Simulation summary

IrReSi2 (P2_1, no. 4)
functional: DFT-r2SCAN
total spin moment per formula unit: 0.00 μB

WIrO5 (Pm, no. 6)
functional: revPBE
total spin moment per formula unit: 0.00 μB

Cu4As6N12O (I-43m, no. 217)
functional: DFT-PBEsol
remark: another spin order may be lower
total spin moment per formula unit: 2.53 μB

Al2Pd3Mn (P4/mmm, no. 123)
functional: DFT-r2SCAN
total spin moment per formula unit: 0.00 μB

CdSO4 (I-4)
functional: DFT-r2SCAN
total spin moment per formula unit: 0.00 μB

MgTiN2 (P4/mmm)
functional: DFT-r2SCAN
total spin moment per formula unit: 0.00 μB

RuNiLu (Imma, no. 74)
functional: DFT-r2SCAN
total spin moment per formula unit: 0.00 μB

Tl2V3La3C2 (P-4m2, no. 115)
functional: DFT-PBEsol
remark: another spin order may be lower
total spin moment per formula unit: 5.55 μB

Au3Sr (Pnma, no. 62)
functional: r2SCAN+rVV10
total spin moment per formula unit: 0.00 μB

B2 FeV
functional: DFT-PBE
total spin moment per formula unit: 0.74 μB

monoclinic yttrium oxide
functional: DFT-r2SCAN
total spin moment per formula unit: 0.00 μB

MgP2H2F10 (P-1, no. 2)
functional: DFT-r2SCAN
total spin moment per formula unit: 0.00 μB

PbAl7Zr2Ba2 (P-3m1, no. 164)
functional: DFT-r2SCAN
total spin moment per formula unit: 0.00 μB

GdSeO3Cl (Pnma)
functional: BEEF-vdW
remark: other calculations of this phase find no net moment
total spin moment per formula unit: 7.00 μB

ZnAuPdNi (Pmmm, no. 47)
functional: DFT-r2SCAN
remark: another spin order may be lower
total spin moment per formula unit: 0.56 μB

Cd2K2O3 (P2_1/c, no. 14)
functional: r2SCAN+rVV10
total spin moment per formula unit: 0.00 μB